Ba₂HI₂F in #115 by r2SCAN+rVV10 -> isochoric heat capacity (50 K) 67.2 J/(mol K), isochoric heat capacity (100 K) 100.8 J/(mol K), isochoric heat capacity (200 K) 120.6 J/(mol K), isochoric heat capacity (298 K) 130.2 J/(mol K), isochoric heat capacity (600 K) 142.8 J/(mol K), isochoric heat capacity (1000 K) 147.0 J/(mol K)
beryllium iodide (BeI2) in #142 by r2SCAN+rVV10 -> isochoric heat capacity (50 K) 33.0 J/(mol K), isochoric heat capacity (100 K) 46.5 J/(mol K), isochoric heat capacity (200 K) 60.3 J/(mol K), isochoric heat capacity (298 K) 66.9 J/(mol K), isochoric heat capacity (600 K) 72.6 J/(mol K), isochoric heat capacity (1000 K) 74.1 J/(mol K) [lab value: BeI2 (phase not stated): heat capacity = 71.1 J/(mol K) (298 K)]
barium aluminum tantalate (Ba2AlTaO6) in #166 by r2SCAN -> isochoric heat capacity (50 K) 38 J/(mol K), isochoric heat capacity (100 K) 89 J/(mol K), isochoric heat capacity (200 K) 158 J/(mol K), isochoric heat capacity (298 K) 195 J/(mol K), isochoric heat capacity (600 K) 233 J/(mol K), isochoric heat capacity (1000 K) 243 J/(mol K)
ordered Mg₀.₈Hg₀.₂S in #160 by r2SCAN -> isochoric heat capacity (50 K) 11.0 J/(mol K), isochoric heat capacity (100 K) 23.6 J/(mol K), isochoric heat capacity (200 K) 39.0 J/(mol K), isochoric heat capacity (298 K) 44.4 J/(mol K), isochoric heat capacity (600 K) 48.4 J/(mol K), isochoric heat capacity (1000 K) 49.4 J/(mol K)
TaW in Fd-3m by r2SCAN -> isochoric heat capacity (50 K) 14.2 J/(mol K), isochoric heat capacity (100 K) 34.2 J/(mol K), isochoric heat capacity (200 K) 45.2 J/(mol K), isochoric heat capacity (298 K) 47.6 J/(mol K), isochoric heat capacity (600 K) 49.4 J/(mol K), isochoric heat capacity (1000 K) 49.6 J/(mol K)
La₅Ge₂C₂ in #55 by r2SCAN -> isochoric heat capacity (50 K) 90.9 J/(mol K), isochoric heat capacity (100 K) 152.1 J/(mol K), isochoric heat capacity (200 K) 189.9 J/(mol K), isochoric heat capacity (298 K) 203.4 J/(mol K), isochoric heat capacity (600 K) 216.9 J/(mol K), isochoric heat capacity (1000 K) 221.4 J/(mol K)
Ge₂ON₂ in #44 by r2SCAN -> isochoric heat capacity (50 K) 9.5 J/(mol K), isochoric heat capacity (100 K) 31.5 J/(mol K), isochoric heat capacity (200 K) 63.5 J/(mol K), isochoric heat capacity (298 K) 83.0 J/(mol K), isochoric heat capacity (600 K) 110.0 J/(mol K), isochoric heat capacity (1000 K) 119.0 J/(mol K)
BeTl₂Br₄ in #11 by r2SCAN+rVV10 -> isochoric heat capacity (50 K) 103.6 J/(mol K), isochoric heat capacity (100 K) 134.4 J/(mol K), isochoric heat capacity (200 K) 155.4 J/(mol K), isochoric heat capacity (298 K) 163.8 J/(mol K), isochoric heat capacity (600 K) 171.5 J/(mol K), isochoric heat capacity (1000 K) 173.6 J/(mol K)